crystal	space group	functional	average volume per atom [Å³ per atom]
tetragonal Ru3MgSc4	P4/mmm, No. 123	r2SCAN	18.2
orthorhombic In2Zn9Y3	Immm, No. 71	r2SCAN	18.8